| formula | space group | functional | remark | result |
|---|---|---|---|---|
| PbZn2Te3 | Imm2 | GAM | doubtful: the cell is unstable against strain in DFT | shear modulus (Hill average) 4.92 GPa; Young's modulus (Hill average) 13.93 GPa; Poisson's ratio (Hill average) 0.416; longitudinal speed of sound in a polycrystal 2.527 km/s; transverse speed of sound in a polycrystal 0.959 km/s; elastic Debye temperature 96.93 K |
| ordered Cs0.5K0.5H | R3m | SevenNet-0 (machine-learned potential) | - | shear modulus (Hill average) 6.70 GPa; Young's modulus (Hill average) 17.16 GPa; elastic constant C11 21.76 GPa; elastic constant C12 8.15 GPa; elastic constant C13 6.07 GPa; elastic constant C33 34.34 GPa |
| Ca2InNi2 | Immm | PET-OMat-S (machine-learned potential) | - | shear modulus (Hill average) 27.11 GPa; Young's modulus (Hill average) 70.44 GPa; Poisson's ratio (Hill average) 0.299; longitudinal speed of sound in a polycrystal 4.391 km/s; transverse speed of sound in a polycrystal 2.350 km/s; elastic Debye temperature 282.6 K |
| Rb2ZnI3Cl | Immm | SevenNet-l3i5 (machine-learned potential) | - | shear modulus (Hill average) 3.04 GPa; Young's modulus (Hill average) 8.42 GPa; Poisson's ratio (Hill average) 0.384; longitudinal speed of sound in a polycrystal 2.025 km/s; transverse speed of sound in a polycrystal 0.880 km/s; elastic Debye temperature 86.98 K |
| ZrNb2CN2 | Imm2 | PET-OMat-S (machine-learned potential) | - | shear modulus (Hill average) 138.0 GPa; Young's modulus (Hill average) 353.0 GPa; Poisson's ratio (Hill average) 0.279; longitudinal speed of sound in a polycrystal 7.713 km/s; transverse speed of sound in a polycrystal 4.274 km/s; elastic Debye temperature 626.0 K |
| BaPdP | P63/mmc | PET-MAD-S 1.6 (machine-learned potential) | - | shear modulus (Hill average) 28.98 GPa; Young's modulus (Hill average) 76.42 GPa; elastic constant C11 117.9 GPa; elastic constant C12 73.10 GPa; elastic constant C13 38.07 GPa; elastic constant C33 106.0 GPa |
| Sn3SSe5 | R3 | MACE-MPA-0+D3(BJ) (machine-learned potential) | - | shear modulus (Hill average) 17.65 GPa; Young's modulus (Hill average) 43.85 GPa; elastic constant C11 97.57 GPa; elastic constant C12 32.55 GPa; elastic constant C13 8.88 GPa; elastic constant C33 24.51 GPa |
| MgCo2O3 | C2/m | PET-OMat-S (machine-learned potential) | - | shear modulus (Hill average) 87.19 GPa; Young's modulus (Hill average) 219.4 GPa; Poisson's ratio (Hill average) 0.258; longitudinal speed of sound in a polycrystal 7.048 km/s; transverse speed of sound in a polycrystal 4.025 km/s; elastic Debye temperature 622.7 K |
| RbCdYBr5Cl | P1 | PBEsol | - | shear modulus (Hill average) 4.72 GPa; Young's modulus (Hill average) 12.55 GPa; highest zone-centre vibration of the computed cell 248.1 cm⁻¹; energy of mixing from RbCdYBr6 and RbCdYCl6 in the P312 structure -0.631 meV/atom; Poisson's ratio (Hill average) 0.330; longitudinal speed of sound in a polycrystal 2.245 km/s |
| Ba3ScMn2O9 | P-3m1 | CHGNet 0.3.0 (machine-learned potential) | not the ground state | shear modulus (Hill average) 57.66 GPa; Young's modulus (Hill average) 148.4 GPa; elastic constant C11 193.9 GPa; elastic constant C12 78.36 GPa; elastic constant C13 74.71 GPa; elastic constant C33 201.4 GPa |
| KLi2PO3S | Cm | PBEsol | - | shear modulus (Hill average) 24.15 GPa; Young's modulus (Hill average) 58.98 GPa; Poisson's ratio (Hill average) 0.221; longitudinal speed of sound in a polycrystal 5.265 km/s; transverse speed of sound in a polycrystal 3.150 km/s |
| Al5PSb4 | I-4 | PET-OMat-S+D3(BJ) (machine-learned potential) | - | shear modulus (Hill average) 32.00 GPa; Young's modulus (Hill average) 81.53 GPa; elastic constant C11 95.50 GPa; elastic constant C12 38.41 GPa; elastic constant C13 46.02 GPa; elastic constant C33 88.76 GPa |
| MnPd6Au2 | C2/m | MACE-MPA-0 (machine-learned potential) | - | shear modulus (Hill average) 46.91 GPa; Young's modulus (Hill average) 126.7 GPa; Poisson's ratio (Hill average) 0.350; longitudinal speed of sound in a polycrystal 4.029 km/s; transverse speed of sound in a polycrystal 1.933 km/s; elastic Debye temperature 256.9 K |
| Na2LiInBrCl5 | P1 | PET-MAD-S 1.6 (machine-learned potential) | - | shear modulus (Hill average) 8.79 GPa; Young's modulus (Hill average) 22.25 GPa; highest zone-centre vibration of the computed cell 281.0 cm⁻¹; energy of mixing from Na2LiInBr6 and Na2LiInCl6 in the R3 structure 1.033 meV/atom; Poisson's ratio (Hill average) 0.265; longitudinal speed of sound in a polycrystal 3.168 km/s |
| Sc2NiPtSb2 | P-4m2 | PBEsol | - | shear modulus (Hill average) 63.32 GPa; Young's modulus (Hill average) 161.4 GPa; highest zone-centre vibration of the computed cell 273.0 cm⁻¹; energy of mixing from ScPtSb and ScNiSb in the F-43m structure 14.47 meV/atom; Poisson's ratio (Hill average) 0.275; longitudinal speed of sound in a polycrystal 4.973 km/s |
| In3Ga2P2Sb3 | C2 | MACE-MPA-0 (machine-learned potential) | - | shear modulus (Hill average) 23.81 GPa; Young's modulus (Hill average) 61.80 GPa; Poisson's ratio (Hill average) 0.298; Vickers hardness (empirical estimate) 3.595 GPa; longitudinal speed of sound in a polycrystal 4.002 km/s; transverse speed of sound in a polycrystal 2.147 km/s |
| MgGeAs2 | I-42d | PET-OMAD-S (machine-learned potential) | - | shear modulus (Hill average) 24.57 GPa; Young's modulus (Hill average) 64.14 GPa; elastic constant C11 82.32 GPa; elastic constant C12 45.51 GPa; elastic constant C13 43.42 GPa; elastic constant C33 68.18 GPa |
| Ti2MnIr2CuGa2 | P-4m2 | MACE-MPA-0 (machine-learned potential) | - | shear modulus (Hill average) 61.17 GPa; Young's modulus (Hill average) 163.8 GPa; elastic constant C11 281.6 GPa; elastic constant C12 70.31 GPa; elastic constant C13 154.4 GPa; elastic constant C33 208.3 GPa |
| Mo8Ir | I4/mmm | PET-OMat-S (machine-learned potential) | - | shear modulus (Hill average) 86.59 GPa; Young's modulus (Hill average) 232.8 GPa; elastic constant C11 371.0 GPa; elastic constant C12 182.8 GPa; elastic constant C13 192.7 GPa; elastic constant C33 366.7 GPa |
| V2GaSi | P63/mmc | PET-OMAD-S (machine-learned potential) | - | shear modulus (Hill average) 71.17 GPa; Young's modulus (Hill average) 180.3 GPa; elastic constant C11 188.8 GPa; elastic constant C12 63.53 GPa; elastic constant C13 123.1 GPa; elastic constant C33 188.9 GPa |
| RuCo4NiGa2 | R-3m | PET-OMat-S (machine-learned potential) | - | shear modulus (Hill average) 40.88 GPa; Young's modulus (Hill average) 114.2 GPa; elastic constant C11 310.8 GPa; elastic constant C12 139.4 GPa; elastic constant C13 104.5 GPa; elastic constant C33 354.2 GPa |
| CuFe2CoNi | P4mm | PET-OMat-S (machine-learned potential) | - | shear modulus (Hill average) 53.74 GPa; Young's modulus (Hill average) 143.8 GPa; elastic constant C11 244.6 GPa; elastic constant C12 54.41 GPa; elastic constant C13 137.1 GPa; elastic constant C33 194.5 GPa |
| Ti6AgIn | Pm-3 | SevenNet-l3i5 (machine-learned potential) | - | shear modulus (Hill average) 18.90 GPa; Young's modulus (Hill average) 53.59 GPa; elastic constant C11 162.7 GPa; elastic constant C12 81.13 GPa; elastic constant C44 10.64 GPa; highest zone-centre vibration of the computed cell 222.7 cm⁻¹ |
| Zn3CdO4 | P-43m | PBEsol | - | shear modulus (Hill average) 31.38 GPa; Young's modulus (Hill average) 87.33 GPa; highest zone-centre vibration of the computed cell 510.6 cm⁻¹; energy of mixing from ZnO and CdO in the F-43m structure 21.45 meV/atom; Poisson's ratio (Hill average) 0.391; longitudinal speed of sound in a polycrystal 5.404 km/s |
| Co2As | I4/mmm | HSEsol | - | shear modulus (Hill average) 108.7 GPa; Young's modulus (Hill average) 282.1 GPa; highest zone-centre vibration of the computed cell 351.9 cm⁻¹; Poisson's ratio (Hill average) 0.297; longitudinal speed of sound in a polycrystal 6.506 km/s; transverse speed of sound in a polycrystal 3.495 km/s |
| In3AlP2Sb2 | Cm | PET-MAD-S 1.6 (machine-learned potential) | - | shear modulus (Hill average) 27.24 GPa; Young's modulus (Hill average) 70.13 GPa; highest zone-centre vibration of the computed cell 393.5 cm⁻¹; energy relative to the Fmm2 order -18.69 meV/atom; Poisson's ratio (Hill average) 0.287; Vickers hardness (empirical estimate) 4.113 GPa |
| Ti2VBi | P4/mmm | PET-OMat-S (machine-learned potential) | - | shear modulus (Hill average) 39.77 GPa; Young's modulus (Hill average) 106.2 GPa; elastic constant C11 165.7 GPa; elastic constant C12 82.06 GPa; elastic constant C13 72.19 GPa; elastic constant C33 178.8 GPa |
| RaBe2AsP | Cmcm | PET-MAD-S 1.6 (machine-learned potential) | - | shear modulus (Hill average) 36.98 GPa; Young's modulus (Hill average) 90.75 GPa; highest zone-centre vibration of the computed cell 543.6 cm⁻¹; energy of mixing from RaBe2P2 and RaBe2As2 in the I4/mmm structure -4.554 meV/atom; Poisson's ratio (Hill average) 0.227; longitudinal speed of sound in a polycrystal 4.258 km/s |
| Pt7Al3 | C2/m | EAM (force field) | - | shear modulus (Hill average) 59.37 GPa; Young's modulus (Hill average) 164.2 GPa; Poisson's ratio (Hill average) 0.383; longitudinal speed of sound in a polycrystal 4.424 km/s; transverse speed of sound in a polycrystal 1.927 km/s; elastic Debye temperature 262.6 K |
| Ta2WAl | P4/mmm | PET-MAD-S 1.6 (machine-learned potential) | - | shear modulus (Hill average) 77.55 GPa; Young's modulus (Hill average) 203.0 GPa; elastic constant C11 248.3 GPa; elastic constant C12 146.9 GPa; elastic constant C13 131.2 GPa; elastic constant C33 276.4 GPa |
| Fr2Li3IBr4 | Cm | PET-MAD-S 1.6+D3(BJ) (machine-learned potential) | - | shear modulus (Hill average) 8.08 GPa; Young's modulus (Hill average) 20.88 GPa; highest zone-centre vibration of the computed cell 333.1 cm⁻¹; energy of mixing from Fr2Li3I5 and Fr2Li3Br5 in the C2/m structure 2.009 meV/atom; Poisson's ratio (Hill average) 0.293; longitudinal speed of sound in a polycrystal 2.442 km/s |
| Cs2FeGeTe4 | I-42m | PBEsol | - | shear modulus (Hill average) 8.83 GPa; Young's modulus (Hill average) 22.81 GPa; elastic constant C11 29.60 GPa; elastic constant C12 11.05 GPa; elastic constant C13 7.64 GPa; elastic constant C33 58.01 GPa |